First-principles data

ZrTiNi8As4 [Cmmm] by GGA-PBEsol → volume of the unit cell 356.7 Å³, number of formula units Z 2
Mg2ScPd [F-43m] by MACE-MPA-0 (machine-learned potential) → cell volume V (16 atoms) 309.8 Å³